{"formula": "Ga2HfMn", "sg": "P4/mmm", "xc": "r²SCAN", "unscreened intraband plasma energy [eV]": 3.68, "lowest volume plasmon energy Ep [eV]": 16.00, "opaque-surface solar absorptance α_sol [%]": 43, "light transmittance τv of a 10 nm layer [%]": 24, "average interband ε₂ between 800 and 2500 nm": 39}
{"formula": "Hf2S", "sg": "P6_3/mmc", "xc": "r²SCAN", "unscreened intraband plasma energy [eV]": 2.99, "lowest volume plasmon energy Ep [eV]": 19.73, "opaque-surface solar absorptance α_sol [%]": 53, "light transmittance τv of a 10 nm layer [%]": 25, "hyperbolic bandwidth [eV]": 0.00, "average interband ε₂ between 800 and 2500 nm": 14}
{"formula": "LaMnNi4", "sg": "Cmmm", "xc": "r²SCAN", "unscreened intraband plasma energy [eV]": 3.90, "lowest unscreened intraband plasma energy over electric-field directions [eV]": 3.61, "lowest volume plasmon energy Ep [eV]": 8.34, "quasi-static Q_LSPR (−ε1/ε2) at 633 nm": 0.19, "opaque-surface solar absorptance α_sol [%]": 39, "light transmittance τv of a 10 nm layer [%]": 23}
{"formula": "NbRhP", "sg": "Pnma", "xc": "r²SCAN", "unscreened intraband plasma energy [eV]": 3.05, "opaque-surface solar absorptance α_sol [%]": 46, "light transmittance τv of a 10 nm layer [%]": 18, "average interband ε₂ between 800 and 2500 nm": 27}
{"formula": "RhRuY2", "sg": "P4/mmm", "xc": "r²SCAN", "unscreened intraband plasma energy [eV]": 5.56, "lowest volume plasmon energy Ep [eV]": 11.47, "quasi-static Q_LSPR (−ε1/ε2) at 633 nm": 0.22, "opaque-surface solar absorptance α_sol [%]": 41, "light transmittance τv of a 10 nm layer [%]": 38, "hyperbolic bandwidth [eV]": 0.00}
{"formula": "Bi2Hf3RhZr3", "sg": "P-62m", "xc": "r²SCAN", "unscreened intraband plasma energy [eV]": 3.29, "lowest unscreened intraband plasma energy over electric-field directions [eV]": 1.78, "lowest volume plasmon energy Ep [eV]": 16.64, "opaque-surface solar absorptance α_sol [%]": 45, "light transmittance τv of a 10 nm layer [%]": 23, "hyperbolic bandwidth [eV]": 0.00}
{"formula": "Ni2CuZn", "sg": "P4/mmm", "xc": "r²SCAN", "unscreened intraband plasma energy [eV]": 5.70, "lowest unscreened intraband plasma energy over electric-field directions [eV]": 5.50, "lowest volume plasmon energy Ep [eV]": 10.92, "quasi-static Q_LSPR (−ε1/ε2) at 633 nm": 0.34, "opaque-surface solar absorptance α_sol [%]": 36, "light transmittance τv of a 10 nm layer [%]": 26}
{"formula": "AgZn3", "sg": "Pmmn", "xc": "r²SCAN", "unscreened intraband plasma energy [eV]": 8.40, "lowest unscreened intraband plasma energy over electric-field directions [eV]": 7.64, "lowest volume plasmon energy Ep [eV]": 11.40, "quasi-static Q_LSPR (−ε1/ε2) at 633 nm": 0.08, "opaque-surface solar absorptance α_sol [%]": 25, "light transmittance τv of a 10 nm layer [%]": 14}
{"formula": "Au2BiIn2", "sg": "Cmc2_1", "xc": "r²SCAN", "unscreened intraband plasma energy [eV]": 4.94, "lowest unscreened intraband plasma energy over electric-field directions [eV]": 4.28, "lowest volume plasmon energy Ep [eV]": 11.02, "quasi-static Q_LSPR (−ε1/ε2) at 633 nm": 0.93, "opaque-surface solar absorptance α_sol [%]": 22, "light transmittance τv of a 10 nm layer [%]": 15}
{"formula": "Co2Ir2Ru", "sg": "P-3m1", "xc": "r²SCAN", "unscreened intraband plasma energy [eV]": 6.24, "lowest unscreened intraband plasma energy over electric-field directions [eV]": 3.25, "quasi-static Q_LSPR (−ε1/ε2) at 633 nm": 0.53, "opaque-surface solar absorptance α_sol [%]": 24, "light transmittance τv of a 10 nm layer [%]": 9, "hyperbolic bandwidth [eV]": 0.00}
{"formula": "AlSnY", "sg": "Cmcm", "xc": "r²SCAN", "unscreened intraband plasma energy [eV]": 4.02, "lowest unscreened intraband plasma energy over electric-field directions [eV]": 3.32, "lowest volume plasmon energy Ep [eV]": 14.26, "opaque-surface solar absorptance α_sol [%]": 43, "light transmittance τv of a 10 nm layer [%]": 19, "hyperbolic bandwidth [eV]": 0.00}
{"formula": "Ca6InMg", "sg": "I4/mmm", "xc": "r²SCAN", "unscreened intraband plasma energy [eV]": 3.65, "lowest unscreened intraband plasma energy over electric-field directions [eV]": 3.31, "lowest volume plasmon energy Ep [eV]": 9.45, "quasi-static Q_LSPR (−ε1/ε2) at 633 nm": 1.8, "opaque-surface solar absorptance α_sol [%]": 30, "light transmittance τv of a 10 nm layer [%]": 59}
{"formula": "Al9CaIr2", "sg": "P6/mmm", "xc": "r²SCAN", "unscreened intraband plasma energy [eV]": 3.55, "lowest unscreened intraband plasma energy over electric-field directions [eV]": 3.31, "lowest volume plasmon energy Ep [eV]": 16.21, "opaque-surface solar absorptance α_sol [%]": 46, "light transmittance τv of a 10 nm layer [%]": 12, "hyperbolic bandwidth [eV]": 0.00}
{"formula": "Sr2Sc2Bi2As", "sg": "I4/mmm", "xc": "r²SCAN+rVV10", "unscreened intraband plasma energy [eV]": 2.13, "lowest unscreened intraband plasma energy over electric-field directions [eV]": 0.97, "lowest volume plasmon energy Ep [eV]": 11.59, "opaque-surface solar absorptance α_sol [%]": 61, "light transmittance τv of a 10 nm layer [%]": 35, "hyperbolic bandwidth [eV]": 0.00}
{"formula": "GeIr2Ti", "sg": "I4/mmm", "xc": "r²SCAN", "unscreened intraband plasma energy [eV]": 3.18, "lowest unscreened intraband plasma energy over electric-field directions [eV]": 2.21, "lowest volume plasmon energy Ep [eV]": 15.78, "opaque-surface solar absorptance α_sol [%]": 46, "light transmittance τv of a 10 nm layer [%]": 19, "hyperbolic bandwidth [eV]": 0.00}
{"formula": "AgGa2Ni2", "sg": "P4/mbm", "xc": "r²SCAN", "unscreened intraband plasma energy [eV]": 5.20, "lowest unscreened intraband plasma energy over electric-field directions [eV]": 4.94, "lowest volume plasmon energy Ep [eV]": 14.11, "opaque-surface solar absorptance α_sol [%]": 44, "light transmittance τv of a 10 nm layer [%]": 23, "hyperbolic bandwidth [eV]": 0.00}